Calculated properties

crystal, symmetry, method, calculated absorber band gap in the cell [eV], observed
stannite Cu2CdSiTe4, "I-42m, No. 121", "HSE06, with r²SCAN's spin-orbit correction", 1.12, -
AlSb, "F-43m, No. 216", "HSE06, with r²SCAN's spin-orbit correction", 1.56, "band gap 1.58 eV (sphalerite, 300 K, indirect)"
LiIn2AsS2, "I-4m2, No. 119", "HSE06, with r²SCAN's spin-orbit correction", 1.52, -